Hg2TeI (space group No. 46) was studied in r2SCAN+rVV10, where its electrons per atom (filled shells, I 5p) equals 5.7 and its band centre from the Fermi level (filled shells, I 5p) equals -2.48 eV.
LaInAl (space group No. 187) was studied in r2SCAN, where its electrons per atom (filled shells, In 5p) equals 2.3, its band centre from the Fermi level (filled shells, In 5p) equals -2.03 eV, its electrons per atom (filled shells, Al 3p) equals 2.2 and its band centre from the Fermi level (filled shells, Al 3p) equals -2.07 eV.
Within r2SCAN, VWMoRu (space group No. 216) is found to have an electrons per atom (filled shells, V 3d) of 3.8, a band centre from the Fermi level (filled shells, V 3d) of -2.50 eV, an electrons per atom (filled shells, W 5d) of 4.8, a band centre from the Fermi level (filled shells, W 5d) of -3.54 eV, an electrons per atom (filled shells, Mo 4d) of 5.4 and a band centre from the Fermi level (filled shells, Mo 4d) of -2.97 eV.
Fe3Ni6Rh (space group No. 11) was studied in r2SCAN, where its electrons per atom (filled shells, Fe 3d) equals 6.6, its band centre from the Fermi level (filled shells, Fe 3d) equals -3.33 eV, its electrons per atom (filled shells, Ni 3d) equals 8.8, its band centre from the Fermi level (filled shells, Ni 3d) equals -2.43 eV, its electrons per atom (filled shells, Rh 4d) equals 8.4 and its band centre from the Fermi level (filled shells, Rh 4d) equals -3.30 eV.